DFT results

## ScPtCuZn in F-43m
HSE results
N(E) within ~0.2 eV of EF: 0.408 states/eV per atom
Fermi-surface average of vF: 7.842 10⁵ m/s

## (0001) Co₂AlGe₂ surface in P-3m1, #164, t_film = 4.7 Å
GGA-PBEsol results
vacuum work function: 4.94 eV

## TiMnGaC in P-3m1, #164
r²SCAN results
remark: metallic, and in good metals electrons carry most of the heat
bulk-to-shear modulus ratio: 1.32
longitudinal acoustic velocity: 7.03 km/s
transverse elastic wave velocity vt: 4.31 km/s
average sound speed v_avg: 4.76 km/s
Debye characteristic temperature: 610 K
minimum lattice thermal conductivity κ_min: 1.6 W/m-K

## Th₅Pb₃ in P6₃/mcm, #193
r²SCAN results
ħω_p (intraband, unscreened): 2.79 eV
minimum Drude plasma frequency over polarization directions: 2.22 eV
lowest bulk plasmon energy: 12.25 eV
absorptance averaged over the solar spectrum in the opaque limit: 43 %
visible transmittance T_vis at a film thickness of 10 nm: 21 %
spectral width of the hyperbolic regime: 0.00 eV

## cubic ScF₃(110) deposited on cubic CuBr(110)
r2SCAN+rVV10 results
separation work: 0.406 J/m^2
minimum atom–atom distance between film and substrate: 2.11 Å
interface dipole barrier: 1.31 eV

## Zn2SnGeP4 in I-4
r²SCAN results
in-plane (ab) electron effective mass: 0.27 m₀
effective electron mass in the c direction: 0.30 m₀

## (100) ordered Hg₀.₇₅Zn₀.₂₅S surface in P-43m, #215
r2SCAN+rVV10 results
remark: may be polar
surface energy γ: 1.56 J/m^2

## In₄Ga₃AlAs₈ in P-4m2, #115
sX-LDA results
theoretical lowest direct bandgap: 0.532 eV

## Cd₂OS in Cmc2₁, #36
r²SCAN results
highest LO frequency of the IR-active modes: 512 cm⁻¹

## tetragonal BaO₂(110) deposited on rhombohedral BaTiF₆(11-20)
r2SCAN+rVV10 results
separation work: 0.431 J/m^2
minimum atom–atom distance between film and substrate: 2.59 Å
interface dipole barrier: -1.52 eV

## Bi₂O₂Se in I4/mmm, #139, +3% equibiaxial strain in (100), other strain components zero
r²SCAN results
lowest optical phonon frequency at Γ (imaginary shown as negative): -65.21 cm⁻¹

## MgTi4AlC2 in P-6m2, on the lattice of MgV4AlC2
HSE results
N(E) within ~0.2 eV of EF: 0.354 states/eV per atom

## Cs2NpTa3O12 in R-3m
r²SCAN results
E_above_hull: 12 meV per atom
cohesive energy Ec: 6.43 eV atom⁻¹
volumetric mass density: 6.90 g/cm³
formation enthalpy with spin-orbit coupling: -2.918 eV atom⁻¹

## Ca₂Pt₂Ge in C2/c, #15
r²SCAN results
unscreened plasma frequency: 3.54 eV
root mean square (RMS) electron velocity on the Fermi surface: 4.68 ×10⁵ m/s
ρλ: 19.9 ×10⁻¹⁶ Ω m²
smallest intraband plasma frequency: 2.34 eV
ħω_p (max): 5.15 eV
figure of merit ρλ along the optimal transport axis: 10.3 ×10⁻¹⁶ Ω m²

## Sr₂Mn₂OSe₂F₂ in I4/mmm, #139
r²SCAN results
remark: without LO-TO splitting
highest optical phonon frequency at Γ: 433 cm⁻¹

## Ir₄PdGa₅ in P4/mmm, #123
r²SCAN results
ε″ (interband, 0.5 eV): 40
ε″ (interband, 0.75 eV): 28
ε″ (interband, 1 eV): 28
ε″ (interband, 1.25 eV): 23
ε″ (interband, 1.5 eV): 16
ε″ (interband, 2 eV): 14